formula & space group & case & functional & remark & result & observed \\
\hline
ordered AlAs₀.₅P₀.₂₅Sb₀.₂₅ & I4̄ & - & PET-OMAD-S+D3(BJ) (machine-learned potential) & without LO-TO splitting & highest phonon wavenumber at q = 0 (without LO–TO splitting) 404 cm-1 & - \\
Ce₃GeTe₂ & C2/m & (131) face & r²SCAN & - & work function φ 3.0 eV & - \\
K2PbCdO4 & P2/m & - & r²SCAN & - & energy above hull (E_hull) 0.0 meV atom⁻¹; cohesive energy (E_coh) 3.50 eV atom⁻¹; crystal density 6.22 g/cm3; formation energy with SOC -1.355 eV atom⁻¹ & - \\
Sc₂PbGe & Pm & - & PBEsol & - & average volume per atom 22 A^3/atom & - \\
Ca₂MgBiN & P4/mmm & - & r2SCAN + spin-orbit coupling & The undoped crystal's own electrons and holes change the coefficient by 10 μV/K or more up to 10²⁰ per cm³ at 300 K, up to 10²⁰ at 600 K and up to 10²⁰ at 900 K, and the second set's often at heavier doping and lower temperature too. Those values hang on the overlap, and on giving electrons and holes the same relaxation time. r2SCAN can close a real gap. HSE06 gives these bands no gap & relaxation-time-normalized electrical conductivity of the undoped crystal at 300 K 6.1 ×10¹⁸ per Ω m s; relaxation-time-normalized electrical conductivity of the undoped crystal at 600 K 7.9 ×10¹⁸ per Ω m s; relaxation-time-normalized electrical conductivity of the undoped crystal at 900 K 10 ×10¹⁸ per Ω m s & - \\
K₃Cr₁₁S₁₈ & C2/m & temperature: 300 K & r²SCAN & - & phonon frequency below which 50% of the heat is carried for a grain size of 100 nm 103 cm-1; phonon frequency below which 90% of the heat is carried for a grain size of 100 nm 195 cm-1 & - \\
D0a NbPt₃ & - & - & r²SCAN & - & formation enthalpy -0.7 eV atom⁻¹ & - \\
IrCuZn₂ & P4/mmm & (111) face, terminated by IrCuZn₂ over IrCuZn₂ & r²SCAN & - & work function φ 4.9 eV & - \\
cubic antiperovskite manganese copper nitride & - & - & r²SCAN & - & spectral position of the reflectivity minimum 450 nm; reflectivity at the dip wavelength 39 % & - \\
MnIr4 & I4/m & (001) surface, 3.8 Å film & BLYP & not the ground state & maximum site-projected spin moment 4.006 μ_B & - \\
CsSrCaO6Cl & R3 & - & r²SCAN & - & average volume per atom 15 A^3/atom & - \\
barium zinc germanate & P6₃ & - & HSE06 & - & calculated energy band gap 4.8 eV & - \\
LaTi₀.₃₇₅Ga₀.₆₂₅O₃ & Pnma & randomly substituted solid solution & r2SCAN+U & - & mixing energy 6.2 meV atom⁻¹; regular-solution interaction parameter 0.133 eV per shared site; crystal density 6.79 g/cm3; (V − V_Vegard)/V_Vegard 0.3 % & - \\
TiCo₂Zn & Fm3̄m & - & r2SCAN + spin-orbit coupling & - & orbital moment per Co atom (M ∥ c) 0.040 μ_B & - \\
KAg₂ & P6₃/mmc & - & r²SCAN & - & density of states at the Fermi energy 0.25 per eV per atom & - \\
C₁₂H₁₇NO₃ & P1̄ & - & r2SCAN+rVV10 & - & carbon 2p occupation number per atom 2.7; normalized first moment of the occupied C 2p projected density of states about the VBM -4.34 eV; hydrogen 1s occupation number per atom 0.7; normalized first moment of the occupied H 1s projected density of states about the VBM -4.85 eV; oxygen 2p occupation number per atom 4.6; normalized first moment of the occupied O 2p projected density of states about the VBM -3.39 eV & - \\
Sm₃CuSnS₇ & P6₃ & - & r²SCAN & 4f levels left out & energy above hull (E_hull) 0.0 meV atom⁻¹; crystal density 5.34 g/cm3; formation energy with SOC -1.685 eV atom⁻¹ & density = 5.49 g/cm³ (hexagonal, calculated from X-ray cell) \\
Li2TaO3 & C2/m & - & HSE06 + spin-orbit coupling & - & intrinsic Seebeck coefficient along the direction of highest electrical conductivity at 900 K -113 uV/K; thermopower S at 900 K (undoped, direction of second-highest electrical conductivity) 703 uV/K; undoped Seebeck coefficient along the third-best conducting direction at 900 K -588 uV/K & - \\
Li₃PoO₃(OH) & P2₁/m & - & HSE06 & - & calculated energy band gap 4.8 eV & - \\
Sc5Ru4In & P4/mmm & - & r²SCAN & - & density of states at the Fermi energy 0.53 per eV per atom & - \\
La₈P₃S₅ & R3̄m & - & r2SCAN+rVV10 & - & imaginary dielectric function ε_2 (interband only) at 3 eV 4.9; imaginary dielectric function ε_2 (interband only) at 5 eV 6.1 & - \\
MnPt4Cu4 & I4/mmm & - & r²SCAN & - & average volume per atom 14 A^3/atom & - \\
BaLa2Pt9 & R-3m & - & r²SCAN & - & mean imaginary part of the interband dielectric function from 800 to 2500 nm 39 & - \\
Y₂RhGa & P2₁/m & - & r²SCAN & - & plasma frequency 3.20 eV; root-mean-square Fermi velocity 3.19 ×10⁵ m/s; product of resistivity and mean free path 16.8 ×10⁻¹⁶ Ω m²; minimum plasma frequency 2.59 eV; maximum plasma energy ħω_p 3.53 eV; ρλ product along the best axis 14.3 ×10⁻¹⁶ Ω m² & - \\
Ca₂Sb₂S₅ & P2₁/c & excess electron self-trapped as a small polaron & r2SCAN+rVV10 & no self-trapped carrier was found & polaron stabilization energy 0.00 eV & - \\
NiTeSe & Pmn21 & - & PBEsol & - & longitudinal wave speed c_L in a polycrystal 4.320 km/s; transverse sound velocity v_t of the polycrystalline aggregate 2.060 km/s; Debye characteristic temperature from elastic data 256.3 K & - \\
brannerite-type zinc metavanadate & - & Cl incorporated on the O sublattice, 4i site at (0.35, 0, 0.89), under the growth conditions most favorable for the defect & r2SCAN with HSE06 band edges & - & ΔE_f(q = +1) with the Fermi energy at the VBM -1.22 eV; ΔE_f(q = 0) with the Fermi energy at the VBM 1.17 eV & - \\
ScHfRuFe & F-43m & - & AM05 & - & average volume per atom 15 A^3/atom & - \\
LiBiPd₂O₄ & P4/nmm & p-type carriers & HSE06 + spin-orbit coupling & - & Seebeck coefficient S at T = 600 K and doping concentration 1e+18 cm⁻³ 580 uV/K; Seebeck coefficient S at T = 600 K and doping concentration 1e+19 cm⁻³ 383 uV/K; Seebeck coefficient S at T = 600 K and doping concentration 1e+20 cm⁻³ 196 uV/K; Seebeck coefficient S at T = 600 K and doping concentration 1e+21 cm⁻³ 69 uV/K & - \\
Ni₂RhTe₆ & P3̄1m & - & r2SCAN+rVV10 & - & Ni–Te nearest-neighbor distance 2.58 Å; Rh–Te nearest-neighbor distance 2.64 Å & - \\
Cs3AlSb2 & Ibam & 121Sb Mössbauer spectrum & r2SCAN+rVV10 & - & isomer shift at Sb nuclei (InSb standard) 0.79 mm/s; e²qQ for Sb 8.07 mm/s; antimony electric field gradient (V_zz) -18.4 ×10²¹ V/m²; Sb quadrupolar asymmetry parameter η_Q 0.31 & - \\
Hf₆NbRh₅ & Immm & - & r²SCAN & - & real part of the dielectric function at 633 nm -4.3; dielectric loss factor ε″ at 633 nm wavelength 21 & - \\